Simulation summary

[r2SCAN] GaCrTa (space group No. 74): bulk resistivity times mean free path along the axis where the product is largest = 44.1 ×10⁻¹⁶ Ω m²
[r2SCAN+rVV10 with HSE06 band edges] BiSrS2F (space group No. 129), S antisite on the F site (remark: By its imaginary polar vibration the perfect crystal would distort at 0 K, and these numbers are for the undistorted form): unpaired electron count at charge +3 = 0.00, unpaired electron count at charge +2 = 1, unpaired electron count at charge +1 = 0.00, unpaired electron count at charge -1 = 0.00